First-principles data

SevenNet-l3i5 (machine-learned potential) gives Mg3SOSe (No. 9) a formation energy of -1.6 eV/atom.

DFT (r2SCAN) predicts that Hf2Rh3Ga (No. 164) has an absorption of a small sphere in water (400 to 700 nm) of 11 μm²/μm³ and an absorption of a small sphere in water (700 to 1350 nm) of 8.9 μm²/μm³.

DFT (PBEsol) predicts that the (100) surface of Sr2RuCuO6 (I4/m) (5.2 Å film) (remark: doubtful) has a density of states within about 0.2 eV of the Fermi level of 0.281 states/eV per atom and a spin polarisation near the Fermi level of 13.44 %.

r2SCAN+rVV10 gives K7O2I2Br (No. 139) an electron mass (in the ab plane) of 0.38 m_e and an electron mass (along c) of 0.42 m_e.